Simulation summary

spinel Dy2CdS4 / the study of doping limits (r2SCAN, against HSE06's band edges) / n-type doping limit below the conduction-band bottom -0.80 eV / p-type doping limit above the valence-band top 0.61 eV
TmBi2O4I (space group P4/mmm, tetragonal) / the study of doping limits (r2SCAN, against HSE06's band edges) / n-type doping limit below the conduction-band bottom -0.29 eV / p-type doping limit above the valence-band top 0.35 eV
wurtzite ZnSe (space group P6_3mc, hexagonal) / the study of doping limits (r2SCAN, against HSE06's band edges) / n-type doping limit below the conduction-band bottom -0.09 eV / p-type doping limit above the valence-band top -0.61 eV
CaAgO2 (space group C2/m, monoclinic) / the study of doping limits (r2SCAN, against HSE06's band edges) / n-type doping limit below the conduction-band bottom -0.43 eV
Mg2Hg2Te3Se (space group C2, monoclinic) / the study of doping limits (r2SCAN+rVV10, against HSE06's band edges) / n-type doping limit below the conduction-band bottom -0.008 eV / p-type doping limit above the valence-band top 0.24 eV